{"formula": "C8H7SbS2", "sg": "P2_1", "xc": "HSE06+D3", "unit cell volume (Z = 2) [Å³]": 508.1, "volume per atom [Å³]": 14.11}
{"formula": "InAl5N6", "sg": "P31m", "xc": "r²SCAN+D3(BJ)", "unit cell volume (Z = 1) [Å³]": 132.5, "volume per atom [Å³]": 11.04}
{"formula": "AuAlCl4", "sg": "C2/m", "xc": "PBE+D3(BJ)", "unit cell volume [Å³]": 276.4, "number of formula units Z": 2}
{"formula": "LaBi3O6", "sg": "C2/c", "xc": "r²SCAN+rVV10", "unit cell volume (Z = 4) [Å³]": 719.2, "volume per atom [Å³]": 17.98}
{"formula": "LaMgGa2Al", "sg": "I-4m2", "xc": "BEEF-vdW", "unit cell volume (Z = 2) [Å³]": 218.5, "volume per atom [Å³]": 21.85}
{"formula": "Hf11Nb5N16", "sg": "P-6m2", "xc": "r²SCAN", "unit cell volume [Å³]": 362.2, "number of formula units Z": 1}
{"formula": "zincblende boron phosphide", "xc": "GFN1-xTB (tight binding)", "unit cell volume [Å³]": 95.75, "number of atoms in the cell": 8, "volume per atom [Å³]": 11.97}
{"formula": "In2GaAlO6", "sg": "R3", "xc": "SevenNet-l3i5 (machine-learned potential)", "unit cell volume (hexagonal axes) [Å³]": 337.6, "number of formula units Z": 3, "volume per atom [Å³]": 11.25}
{"formula": "Sn2Te2SeS", "sg": "Pm", "xc": "r²SCAN", "unit cell volume (6 atoms) [Å³]": 180.1}
{"formula": "Ca2LaAg2In7", "sg": "R-3m", "xc": "r²SCAN", "unit cell volume (hexagonal axes, 36 atoms) [Å³]": 910.1}
{"formula": "ZrAu2Ga", "sg": "Fm-3m", "xc": "MS-PBEl", "unit cell volume [Å³]": 287.7, "number of formula units Z": 4}
{"formula": "MgHf3CN3", "sg": "Pm-3m", "xc": "r²SCAN", "unit cell volume [Å³]": 92.24, "number of formula units Z": 1}
{"formula": "CdFeCoSb2P6O24", "sg": "R3", "xc": "PBE", "unit cell volume (hexagonal axes, 105 atoms) [Å³]": 1379}
{"formula": "Ti5(CN2)N5", "sg": "P4/mmm", "xc": "r²SCAN", "unit cell volume [Å³]": 132.5, "number of formula units Z": 1, "volume per atom [Å³]": 10.19}
{"formula": "Sr2Ta3O9", "sg": "P4/mmm", "xc": "r²SCAN", "unit cell volume [Å³]": 189.4, "number of formula units Z": 1, "volume per atom [Å³]": 13.53}
{"formula": "Au3In3S3Te2Se", "sg": "Cm", "xc": "r²SCAN", "remark": "doubtful: this method may have relaxed the cell to another structure than the given one", "unit cell volume [Å³]": 694.4, "number of atoms in the cell": 24}
{"formula": "gallium(II) sulfide (GaS)", "sg": "I4/mmm", "xc": "r²SCAN", "unit cell volume [Å³]": 143.0, "number of formula units Z": 4, "volume per atom [Å³]": 17.87}
{"formula": "LuCoGa5", "sg": "P4/mmm", "xc": "MACE-MPA-0 (machine-learned potential)", "unit cell volume (Z = 1) [Å³]": 118.4}
{"formula": "cadmium telluride (CdTe)", "xc": "LDA", "unit cell volume [Å³]": 263.4, "number of formula units Z": 4}
{"formula": "B2 ScRu", "sg": "Pm-3m", "xc": "r²SCAN", "unit cell volume (Z = 1) [Å³]": 32.56}
{"formula": "Sb2As2TeSe5", "sg": "Cm", "xc": "rVV10", "unit cell volume [Å³]": 561.5, "number of atoms in the cell": 20, "volume per atom [Å³]": 28.08}
{"formula": "ZrTi4N5", "sg": "I4/m", "xc": "AM05", "unit cell volume [Å³]": 197.0, "number of formula units Z": 2, "volume per atom [Å³]": 9.849}
{"formula": "ThCr2Si2-type BaPd2As2", "xc": "r²SCAN", "unit cell volume [Å³]": 212.7, "number of formula units Z": 2}
{"formula": "Rb2CaO2", "sg": "Ibam", "xc": "r²SCAN+rVV10", "unit cell volume (20 atoms) [Å³]": 434.0}